Computed values

1. monoclinic Pd6NbTa (P21/m): PBEsol unit cell volume 239.3 Å³, number of formula units Z 2
2. MgZn2SeTe2 (P3m1): PET-OMat-S+D3(BJ) (machine-learned potential) unit cell volume (6 atoms) 166.2 Å³, volume per atom 27.70 Å³
3. Hf2Zr4PtAu3Ni2Al6 (Cm): HSE06 unit cell volume (36 atoms) 625.7 Å³
4. CdZnSe2 (R3m): PET-OMAD-S (machine-learned potential) unit cell volume (hexagonal axes, 12 atoms) 302.3 Å³
5. tetragonal TiSrN2 (P4/nmm): PBEsol unit cell volume (Z = 2) 113.6 Å³, volume per atom 14.20 Å³
6. AgPdCrF6 (P2/m): r²SCAN+U unit cell volume 128.5 Å³, number of atoms in the cell 9
7. CoF3 (I41/a): r²SCAN+U unit cell volume (Z = 8) 531.5 Å³, volume per atom 16.61 Å³
8. Mg6AgZn2 (P-3m1): r²SCAN unit cell volume 171.5 Å³, number of formula units Z 1